DFT results

MgCoGa₅ [P4/mmm] was studied in r²SCAN, where its E_form equals -0.1 eV atom⁻¹.

Within r²SCAN with HSE06 band edges, interstitial O in post-perovskite MgGeO3 [Cmcm] is found to have a zero-phonon energy for electron capture at a centre of charge +1 of 3.27 eV, a structural relaxation energy after a defect of charge +1 captures an electron of 1.14 eV, an emission peak energy for radiative electron capture in charge state +1 of 2.13 eV and a photoluminescence linewidth at 300 K for recombination of a conduction-band electron with the defect in charge state +1 of 0.82 eV.

Ca5Cu2Ag [I4/mcm] was studied in r²SCAN, where its number of electrons in occupied 3d states per Cu atom equals 9.9, its band center ε_3d − EF of occupied Cu states equals -3.04 eV, its number of electrons in occupied 4d states per Ag atom equals 9.9 and its band center ε_4d − EF of occupied Ag states equals -4.90 eV.

Sr₂₃BeHf₄O₃₂ [Cmmm] was studied in r²SCAN, where its calculated band gap Eg equals 3.4 eV.

beta′-As₂Te₃ was studied in r²SCAN+rVV10, where its effective mass of electrons in the layer plane equals 0.093 m_e, its electron DOS effective mass equals 0.33 m_e, its effective density of states in the conduction band at 300 K equals 4.7e+18 per cm³, its energy distance from the lowest conduction band to the next equals 0.04 eV, its effective mass of holes equals 0.30 m_e and its hole mass mh along the layers equals 0.32 m_e. When As2Te3 (monoclinic, P21/c) is measured, the hole mass is 0.5 m_e (density-of-states).

Within r²SCAN, AuGe₂ [Pnnm] is found to have a Fermi-level DOS projected onto Au 5d orbitals (per eV per Au atom) of 0.048, a Fermi-level DOS projected onto Ge 4s orbitals (per eV per Ge atom) of 0.032 and a Fermi-level DOS projected onto Ge 4p orbitals (per eV per Ge atom) of 0.31.

Within r²SCAN, Ni₂RhZn₆ [P3̄m1] is found to have a mean Ni Bader volume of 12.8 Å^3, a mean Rh Bader volume of 16.6 Å^3 and a mean Zn Bader volume of 12.1 Å^3.

Within PET-OMAD-S (machine-learned potential), a Cd substitutional on Mg (next to 1 Ca and 11 Mg) in CaMg₈ [I4/mmm] (substituted fraction x = 1/24) is found to have a substitution energy of -0.3 eV.

B₂S₃ [Cm] was studied in GW (G0W0 from HSE06), where its calculated band gap Eg equals 4.6 eV. As measured, B2S3 (phase not stated) has a band gap of 3.7 eV.

Within MACE-MPA-0 (machine-learned potential), Sn₃As₂Se₆ [P3̄1m] is found to have an average volume per atom of 27 Å³/atom.

Within r²SCAN, ordered LaIn₀.₈Al₀.₂ [P4/mmm] is found to have an interband part of Im ε(ω) at a photon energy of 0.5 eV of 16, an interband part of Im ε(ω) at a photon energy of 0.75 eV of 37, an interband part of Im ε(ω) at a photon energy of 1 eV of 52, an interband part of Im ε(ω) at a photon energy of 1.25 eV of 45, an interband part of Im ε(ω) at a photon energy of 1.5 eV of 35 and an interband part of Im ε(ω) at a photon energy of 2 eV of 21.

Within r²SCAN, Ca₃Pd₇Ag₂ [R3̄m] is found to have a number of electrons in occupied 4d states per Pd atom of 9.5, a band center ε_4d − EF of occupied Pd states of -2.58 eV, a number of electrons in occupied 4d states per Ag atom of 9.9 and a band center ε_4d − EF of occupied Ag states of -4.83 eV.